Task: estimate the rSCAN result for LaRhNiGa2 in I-4m2.
Answer: conventional cell volume 182.1 Å³ and number of atoms in the cell 10

Q: What does DFT-PBEsol give for hexagonal MnMoCN in P-6m2?
A: The conventional cell volume is 73.07 Å³, the number of formula units Z is 2 and the volume per atom is 9.133 Å³.

Task: estimate the DFT-r2SCAN result for monoclinic Li₂BaCaH₆ in Cm.
Answer: conventional cell volume 229.4 Å³, number of formula units Z 2 and volume per atom 11.47 Å³

Q: What does DFT-PBE give for cubic Ir₂NbAl in Fm-3m?
A: The conventional cell volume is 247.8 Å³ and the number of formula units Z is 4.

Task: estimate the DFT-PBEsol result for monoclinic TaNbGe₃As in Cm.
Answer: conventional cell volume 207.7 Å³ and number of formula units Z 2

Q: What does DFT-HSE06 give for corundum-type Ga₂O₃?
A: The conventional cell volume (hexagonal axes) is 288.9 Å³ and the number of formula units Z is 6.

Task: estimate the DFT-PBE result for rhombohedral Cd₂AsBr in R3m.
Answer: conventional cell volume (hexagonal axes, Z = 3) 397.1 Å³

Q: What does DFT (LDA) give for MnFe in P-6m2?
A: The conventional cell volume (Z = 1) is 19.62 Å³ and the volume per atom is 9.811 Å³.